First-principles data

DFT-r2SCAN run on Mo2YN3 (I-4m2, no. 119) finished: cell volume = 316.6 Å³, number of atoms in the cell = 24, volume per atom = 13.19 Å³
HSE06+D3 run on C4H12Si (Pnma, no. 62) finished: cell volume (Z = 4) = 633.1 Å³
r2SCAN+rVV10 run on NaSbS2 (Fdd2, no. 43) finished: cell volume = 742.4 Å³, number of formula units Z = 8
DFT-PBEsol run on In2AlP3 (P3m1) finished: cell volume (6 atoms) = 141.9 Å³
DFT-PBE run on Ru3MnSi3 (Pnma, no. 62) finished: cell volume = 354.2 Å³, number of formula units Z = 4
r2SCAN+U run on CrInF6 (R-3, no. 148) finished: cell volume (hexagonal axes, Z = 3) = 313.7 Å³, volume per atom = 13.07 Å³
WC run on SnAuBa (P6_3/mmc, no. 194) (remark: doubtful: it relaxed to a cell whose proportions differ from the given one's by over 8%) finished: cell volume (Z = 2) = 181.0 Å³
DFT-r2SCAN run on NaLi2Ta3O6 (Cm) finished: cell volume (Z = 2) = 242.8 Å³